First-principles data

When MgZn7S6Se2 [P3m1] is calculated with GLLB-SC, the calculated bandgap is 2.82 eV. We ran DFT-HSE06 on AgZn(SeO4)2 [C2/m] and found that its calculated bandgap is 1.82 eV. When CsTlRuO4 [I-4] is calculated with DFT-HSE06, the calculated bandgap is 2.22 eV. We ran AM05 on CdB2O4 [Cccm] (+1.6% uniaxial strain along [100]) and found that its calculated bandgap is 3.17 eV. When Cs4PrDy2BiSeS7 [Cm] is calculated with DFT-HSE06 (remark: 4f levels left out), the calculated bandgap is 2.83 eV. When Ba4Ru2O9 [P63/mmc] is calculated with DFT-r2SCAN, the calculated bandgap is 1.50 eV. When Sr2NbO4 [I4/mmm] is calculated with DFT-HSE06, the calculated bandgap is 0.00 eV. When Th4CSe3 [Cmmm] is calculated with DFT-r2SCAN, the calculated bandgap is 0.00 eV. When BiCrF6 [R-3] is calculated with r2SCAN+U, the calculated bandgap is 3.40 eV. When BaPd4SnAs2 [P4/mmm] is calculated with DFT-HSE06, the calculated bandgap is 0.00 eV. We ran DFT-HSE06 on Co2Pt2O7 [Fd-3m] and found that its calculated bandgap is 0.00 eV. When FeTiMoO6 [P42nm] is calculated with DFT-HSE06, the calculated bandgap is 1.15 eV. When In4P3Bi [P-43m] is calculated with DFT-r2SCAN, the calculated bandgap is 0.00 eV. When K4AmO4 [C2/m] is calculated with DFT-HSE06, the calculated bandgap is 1.47 eV. We ran DFT-HSE06 on the (10-10) surface of Sc6MnAs2 [P-62m] (12.5 Å film) and found that its calculated bandgap is 0.00 eV. We ran r2SCAN+D3(BJ) on HfSSe [P2] and found that its calculated bandgap is 1.69 eV. We ran DFT-r2SCAN on YGaCO [R-3m] and found that its calculated bandgap is 1.15 eV. We ran DFT-r2SCAN on SrCaAuN [Cmcm] and found that its calculated bandgap is 0.00 eV. We ran HSE03 on SbSeCl [C2/m] and found that its calculated bandgap is 1.27 eV. When BiNiF5 [C2/c] is calculated with DFT-HSE06, the calculated bandgap is 5.48 eV. We ran DFT-HSE06 on Mg2InBi2 [P21/m] and found that its calculated bandgap is 0.00 eV. We ran DFT-r2SCAN on Sr2BiCu3O6 [P4/mmm] and found that its calculated bandgap is 0.35 eV. When the (010) surface of MgPb2SnSe4 [C2/m] (6.3 Å film) is calculated with DFT-HSE06 (remark: doubtful: the run may have ended in a false, metastable or unconverged electronic or spin state), the calculated bandgap is 0.00 eV. We ran DFT-HSE06 on a disordered solid solution of Ti0.25Hf0.75O2 [P21/c] and found that its calculated bandgap is 4.41 eV.